Within rVV10, tetragonal Ca2LaInSi (space group I4mm) is found to have a cell volume V of 295.6 Å³ and a number of atoms in the cell of 10.
Ce2Ni3Os (space group R-3m) was studied in r2SCAN, where its cell volume V (hexagonal axes) equals 283.7 Å³, its number of formula units Z equals 3 and its volume per atom equals 15.76 Å³.
Within r2SCAN, triclinic Ba11W4O23 (space group P1) is found to have a cell volume V of 1307 Å³ and a number of atoms in the cell of 76.
Within r2SCAN, tetragonal Mo2Ni6Cu (space group P42/mnm) is found to have a cell volume V of 208.4 Å³ and a number of atoms in the cell of 18.
Within r2SCAN, tetragonal CaNb6Ga (space group P4/nmm) is found to have a cell volume V (48 atoms) of 933.6 Å³.
hexagonal Mn3Sn was studied in r2SCAN, where its cell volume V (Z = 2) equals 132.0 Å³ and its volume per atom equals 16.50 Å³.
tetragonal NbVF6 (space group I4/mmm) was studied in PBEsol, where its cell volume V (Z = 2) equals 252.0 Å³ and its volume per atom equals 15.75 Å³.
Cr3Si-type Mo3Pt was studied in r2SCAN, where its cell volume V (Z = 2) equals 124.2 Å³.
Within LDA, CaCdO2 (space group P4/nmm) is found to have a cell volume V of 102.7 Å³, a number of formula units Z of 2 and a volume per atom of 12.83 Å³.
orthorhombic CaLu2Rh2GeSi2 (space group Cmcm) was studied in r2SCAN, where its cell volume V equals 601.3 Å³ and its number of atoms in the cell equals 32.
tetragonal CdSn2Se2S (space group I4/mmm) was studied in r2SCAN+rVV10, where its cell volume V (Z = 2) equals 300.9 Å³ and its volume per atom equals 25.08 Å³.
laitakarite (Bi4Se3) (space group R-3m) was studied in PBE, where its cell volume V (hexagonal axes) equals 668.6 Å³ and its number of atoms in the cell equals 21.
tetragonal TaGa3 (space group I4/mmm) was studied in LDA, where its cell volume V (Z = 2) equals 120.4 Å³.
Within r2SCANh, triclinic Bi7ScTi16O44 (space group P1) is found to have a cell volume V (Z = 1) of 819.4 Å³.
Within SevenNet-0 (machine-learned potential), Sn2HfSiO8 (space group Cmm2) is found to have a cell volume V of 273.0 Å³ and a number of atoms in the cell of 24.
Within HSEsol, Ca7Ag16CdTe16 (space group P-3m1) is found to have a cell volume V of 1058 Å³ and a number of formula units Z of 1.